Simulation summary

Ga7AlAs8 in F-43m; DFT-r2SCAN; rms displacement along one axis (Al, 0 K): 5.1 pm; rms displacement along one axis (Al, 300 K): 8.9 pm; rms displacement along one axis (Ga, 0 K): 4.3 pm; rms displacement along one axis (Ga, 300 K): 9.0 pm; rms displacement along one axis (As, 0 K): 4.0 pm; rms displacement along one axis (As, 300 K): 8.3 pm
PtGeSe in Pca2_1; DFT-r2SCAN; rms displacement along one axis (Ge, 0 K): 3.6 pm; rms displacement along one axis (Ge, 300 K): 6.5 pm; rms displacement along one axis (Se, 0 K): 3.5 pm; rms displacement along one axis (Se, 300 K): 6.3 pm; rms displacement along one axis (Pt, 0 K): 2.7 pm; rms displacement along one axis (Pt, 300 K): 5.8 pm
Ag2HgGeTeS3 in Cm; DFT-r2SCAN; rms displacement along one axis (Te, 0 K): 4.3 pm; rms displacement along one axis (Te, 300 K): 14.4 pm; rms displacement along one axis (Hg, 0 K): 4.9 pm; rms displacement along one axis (Hg, 300 K): 19.0 pm
GaAl2As3 in Cc; DFT-r2SCAN; rms displacement along one axis (Al, 0 K): 5.1 pm; rms displacement along one axis (Al, 300 K): 9.0 pm; rms displacement along one axis (Ga, 0 K): 4.3 pm; rms displacement along one axis (Ga, 300 K): 9.1 pm; rms displacement along one axis (As, 0 K): 4.0 pm; rms displacement along one axis (As, 300 K): 8.4 pm
RbAuTe in Pmma; DFT-r2SCAN; rms displacement along one axis (Rb, 0 K): 5.7 pm; rms displacement along one axis (Rb, 300 K): 17.0 pm; rms displacement along one axis (Te, 0 K): 4.5 pm; rms displacement along one axis (Te, 300 K): 14.6 pm; rms displacement along one axis (Au, 0 K): 4.2 pm; rms displacement along one axis (Au, 300 K): 14.8 pm
orthorhombic yttrium(III) fluoride; DFT-r2SCAN; rms displacement along one axis (F, 0 K): 5.9 pm; rms displacement along one axis (F, 300 K): 8.9 pm; rms displacement along one axis (Y, 0 K): 3.4 pm; rms displacement along one axis (Y, 300 K): 6.5 pm
stannite-type CZGeS; DFT-r2SCAN; rms displacement along one axis (Ge, 0 K): 4.0 pm; rms displacement along one axis (Ge, 300 K): 8.2 pm
Cd2SiAs4 in Pnma; DFT-r2SCAN; rms displacement along one axis (Si, 0 K): 5.0 pm; rms displacement along one axis (Si, 300 K): 9.9 pm; rms displacement along one axis (As, 0 K): 4.3 pm; rms displacement along one axis (As, 300 K): 10.3 pm; rms displacement along one axis (Cd, 0 K): 4.7 pm; rms displacement along one axis (Cd, 300 K): 13.1 pm